Calculated properties

We ran r²SCAN, quasi-harmonic to first order, at constant pressure on rubidium carbodiimide (Rb2CN2) (C2/m, #12) and found that its heat capacity at constant pressure at 300 K by r2SCAN is 100.5 J/(mol K).
We ran PET-OMAD-S (machine-learned potential) on zircon (ZrSiO4) (P = 10 GPa) and found that its lowest optical phonon at the zone centre (negative if imaginary) is 91.64 cm⁻¹, its mean linear thermal expansion coefficient at 300 K is 1.834 10⁻⁶/K, its mean Grüneisen parameter at 300 K is 0.536, its heat capacity at constant pressure at 300 K is 99.00 J/(mol K) and its entropy at 298.15 K is 84.48 J/(mol K). As measured, ZrSiO4 (zircon, I41/amd) at ambient pressure has a linear thermal expansion coefficient of 4.5 10⁻⁶/K (298 to 1273 K, mean), a Grüneisen parameter of 0.89 (from thermal expansion, bulk modulus and specific heat, from elastic constants), a heat capacity of 101 J/(mol K) and a standard entropy of 84 J/(mol K) (298 K).
We ran GGA-PBEsol on CaAl2Si2-type BaCd2As2 (P-3m1, #164) and found that its entropy at 298.15 K is 214.45 J/(mol K).
We ran a learned potential, quasi-harmonic to first order, at constant pressure, on a structure that the potential relaxed and DFT didn't on calcite-type iron borate (FeBO3) and found that its heat capacity at constant pressure at 300 K by a learned potential is 77.5 J/(mol K).
When vacancy-ordered double perovskite cesium platinum iodide (Cs2PtI6) is calculated with GGA-PBEsol, the lowest optical phonon at the zone centre (negative if imaginary) is 23.70 cm⁻¹, the mean linear thermal expansion coefficient at 300 K is 44.22 10⁻⁶/K, the mean Grüneisen parameter at 300 K is 1.436, the heat capacity at constant pressure at 300 K is 233.82 J/(mol K) and the entropy at 298.15 K is 498.33 J/(mol K).
When NaCl-type lithium hydride (LiH) is calculated with GGA-PBEsol (remark: doubtful), the mean linear thermal expansion coefficient at 300 K is 27.61 10⁻⁶/K, the mean Grüneisen parameter at 300 K is 1.096, the heat capacity at constant pressure at 300 K is 27.40 J/(mol K) and the entropy at 298.15 K is 17.974 J/(mol K). When it is measured, the linear thermal expansion coefficient is 35.22 10⁻⁶/K (298 K), the heat capacity is 27.9 J/(mol K) (298.15 K) and the standard entropy is 20 J/(mol K) (298.15 K).
When Li2NdIn (Fm-3m, #225) is calculated with r²SCAN, quasi-harmonic to first order, at constant pressure, with the electrons' part, if any, the heat capacity at constant pressure at 300 K by r2SCAN is 93.2 J/(mol K).
When RhTeBr (Pnma, #62) is calculated with a learned potential, quasi-harmonic to first order, at constant pressure, on a structure that the potential relaxed and DFT didn't, the heat capacity at constant pressure at 300 K by a learned potential is 72.3 J/(mol K).